| Compound | Symmetry | Functional | Remark | Result |
|---|---|---|---|---|
| Eu3CdO4 | Pm-3m | DFT (PBE) | another spin order may be lower | net magnetic moment per f.u. 20.57 μ_B |
| Mg₄Te₃Se | #115 | r2SCAN+rVV10 | - | magnetic moment 0.00 μB/formula unit |
| La2AlNiO6 | C2/m | hybrid DFT (HSE06) | - | net magnetic moment per f.u. 1.0 μ_B |
| Cu₃AlNi₂ | #156 | PBEsol+SOC | doubtful | net magnetic moment per f.u. 0.30 μ_B |
| DyMgAl | #189 | DFT (r2SCAN) | 4f moments left out | net magnetic moment 0.00 μB per formula unit |
| Hg₂AsCl₂ | #12 | r2SCAN+rVV10 | - | magnetic moment per formula unit 0.00 μB |
| rock-salt YSe | Fm-3m | DFT (r2SCAN) | - | total magnetic moment 0.00 μB/formula unit |
| Fe₇Ni | #139 | HSE12s | - | total spin moment 21.58 μB per formula unit |
| HfFe₄Zn₂Ge | #123 | vdW-DF2 | doubtful: it relaxed to a cell whose proportions differ from the given one's by over 8%; another spin order may be lower | magnetic moment per formula unit 3.42 μB |
| HfNb2Cr2N5 | Imm2 | HSE12 | another spin order may be lower | magnetic moment 4.08 μB per formula unit |
| Zr3ReN6 | Cmc21 | DFT (r2SCAN) | - | total magnetic moment 0.00 μB per formula unit |
| MnCuTi2O6 | R3 | DFT (PBEsol) | another spin order may be lower | magnetic moment per formula unit 4.0 μB |